MACE-MPA-0 (machine-learned potential) predicts that CdMgZn3STe4 (space group Cm) has an atomic volume of 29.8 Å³ per atom.